According to PBEsol, harmonic, SrSnAs2 (#140) has a lowest zone-centre optic phonon wavenumber calculated with PBEsol (negative when imaginary) of 56 cm-1, a highest Γ-point phonon frequency without LO-TO splitting (PBEsol) of 217 cm-1, a minimum phonon wavenumber over wave vectors that double the unit cell (DFT-PBEsol, negative when imaginary) of 38 cm-1, a PBEsol frequency of the most unstable phonon mode (negative, or 0 if no mode is unstable) of 0 cm-1, a maximum phonon frequency (PBEsol) of 217 cm-1 and a PBEsol mean phonon frequency ⟨ω⟩ of 124 cm-1.
At the PBEsol, harmonic level, sodium hydroxide (#160) shows a lowest zone-centre optic phonon wavenumber calculated with PBEsol (negative when imaginary) of 214 cm-1, a highest Γ-point phonon frequency without LO-TO splitting (PBEsol) of 3630 cm-1, a minimum phonon wavenumber over wave vectors that double the unit cell (DFT-PBEsol, negative when imaginary) of 53 cm-1, a PBEsol frequency of the most unstable phonon mode (negative, or 0 if no mode is unstable) of 0 cm-1, a maximum phonon frequency (PBEsol) of 3649 cm-1 and a PBEsol mean phonon frequency ⟨ω⟩ of 672 cm-1.
According to PBEsol, harmonic, NaBi(CO3)2 (#23) has a lowest zone-centre optic phonon wavenumber calculated with PBEsol (negative when imaginary) of 30 cm-1, a highest Γ-point phonon frequency without LO-TO splitting (PBEsol) of 1544 cm-1, a minimum phonon wavenumber over wave vectors that double the unit cell (DFT-PBEsol, negative when imaginary) of -4 cm-1 and a maximum phonon frequency (PBEsol) of 1573 cm-1.